Formula  Symmetry  System  Theory  Remark  Result
PtS2 on HfNI  -  -  r2SCAN+rVV10  -  Eb 15.1 meV/Å^2; vdW gap width 3.57 Å; interlayer dipole step 0.141 eV
monoclinic SnCu2Ca2  C2/c  -  DFT (r2SCAN)  -  second-order elastic constant C11 91.6 GPa; second-order elastic constant C12 35.5 GPa; second-order elastic constant C13 45.2 GPa; second-order elastic constant C22 86.4 GPa; second-order elastic constant C23 37.0 GPa; second-order elastic constant C33 97.4 GPa
monoclinic AuAg2La8  C2/m  -  DFT (r2SCAN)  -  Bader volume averaged over La sites 30.4 Å³; Bader volume averaged over Ag sites 34.7 Å³; Bader volume averaged over Au sites 37.6 Å³
trigonal TaHfC  P3m1  -  DFT (r2SCAN)  -  volume-normalized absorption cross section of a small nanosphere in water (400–700 nm) 12 μm²/μm³; volume-normalized absorption cross section of a small nanosphere in water (700–1350 nm) 6.2 μm²/μm³
Sr2VMoO6  P2/m  -  r2SCAN+U  -  Vzz at the V nucleus -6.62 ×10²¹ V/m²; EFG asymmetry (V) 0.12; V NQCC (absolute value) 8.32 MHz; highest nuclear quadrupole resonance frequency of vanadium 1.78 MHz; Vzz at the Mo nucleus 0.99 ×10²¹ V/m²; EFG asymmetry (Mo) 0.71
SrLaGaO4  I4mm  -  DFT (r2SCAN)  -  root-mean-square displacement of Sr along one axis at 298 K 0.074 Å; root-mean-square displacement of La along one axis at 298 K 0.075 Å; root-mean-square displacement of Ga along one axis at 298 K 0.065 Å; root-mean-square displacement of O along one axis at 298 K 0.093 Å
monoclinic RuCoP2  P21/m  neutral P-on-Co antisite, vs. pure elements, 32 atoms/cell  DFT (PBEsol)  -  E_f 2.84 eV
rhombohedral MgPbSSe  R3m  4 GPa  hybrid DFT (HSE06)  -  calculated direct gap Eg,dir 1.383 eV
LiPdAlF6  P-31c  -  r2SCAN shifted to the HSE06 gap  -  ordinary-ray index of refraction at a wavelength of 589 nm 1.54; index of refraction along c at a wavelength of 589 nm 1.55
tetragonal BiYSr  I4/mmm  -  r2SCAN+rVV10  metallic, and in good metals electrons carry most of the heat  Pugh's ratio B/G 1.63; longitudinal sound velocity 3.39 km/s; shear wave velocity 1.97 km/s; mean acoustic wave velocity 2.18 km/s; T_Debye 200 K; amorphous limit of the lattice thermal conductivity 0.38 W/mK
tetragonal PdAgNi8La4Sb6  I-42m  -  SevenNet-0 (machine-learned potential)  -  ΔEf -0.64 eV/atom
Zr2(PO4)3  R-3c  -  DFT (r2SCAN)  -  second-order elastic constant C11 177 GPa; second-order elastic constant C12 104 GPa; second-order elastic constant C13 75.5 GPa; second-order elastic constant C33 73.5 GPa; second-order elastic constant C44 47.2 GPa; second-order elastic constant C14 -9.5 GPa
stannite Cu2CdSnSe4  I-42m  Sn vacancy  r2SCAN with HSE06 band edges  -  number of unpaired electrons (q = +2) 0.00; number of unpaired electrons (q = +1) 1
Zn2NF  Pna21  -  DFT (r2SCAN)  -  second-order elastic constant C11 101 GPa; second-order elastic constant C12 34.7 GPa; second-order elastic constant C13 41.0 GPa; second-order elastic constant C22 39.6 GPa; second-order elastic constant C23 34.0 GPa; second-order elastic constant C33 63.1 GPa
triclinic CuMg2As2O8  P-1  -  WC  doubtful: it includes the strain energy of another functional's geometry  ΔEf -1.65 eV/atom
tetragonal Pt14HfMg  P4/mmm  neutral vacant Pt site (site 5 of 5), 32-site supercell  MGGAC  -  mean density of states in a window of roughly ±0.4 eV centred on EF 0.906 states/eV per atom